r²SCAN predicts that orthorhombic La₂FeSn₄ (space group Amm2, #38) has a cell volume V of 379.0 Å³ and a number of formula units Z of 2.
HSE06 predicts that tetragonal Bi₂O₂Se (bismuth oxyselenide) (space group I4/mmm, #139) has a cell volume V (10 atoms) of 183.9 Å³.
r²SCAN predicts that orthorhombic Rb₃NbO₄ (space group Pmn2₁, #31) has a cell volume V of 389.6 Å³, a number of formula units Z of 2 and a volume per atom of 24.35 Å³.
vdW-DF-C09 gives monoclinic Sb₃GaSe₃STe₂ (space group Cm, #8) a cell volume V (Z = 2) of 536.5 Å³.
PBEsol gives triclinic AlBiS₂ (space group P1̄, #2) a cell volume V (8 atoms) of 172.9 Å³.
N12 gives orthorhombic Mg₂PSb₃ (space group Cmc2₁, #36) a cell volume V of 724.3 Å³ and a number of atoms in the cell of 24.
PBEsol gives monoclinic In₄AlN₅ (space group Cm, #8) a cell volume V (20 atoms) of 286.6 Å³.
r²SCAN predicts that orthorhombic SrCaSc₂Sb₂O₂ (space group Pmm2, #25) has a cell volume V of 195.9 Å³ and a number of atoms in the cell of 8.